Simulation summary

Q: What does r2SCAN meta-GGA give for RhNiCo2 in I4/mmm?
A: The average Bader charge of Co is 0.27 e, the average Bader charge of Ni is -0.04 e and the average Bader charge of Rh is -0.51 e.

Q: What does r2SCAN meta-GGA give for Fe4HfP12 in Im-3?
A: The average Bader charge of Hf is 1.97 e, the average Bader charge of Fe is 0.25 e and the average Bader charge of P is -0.25 e.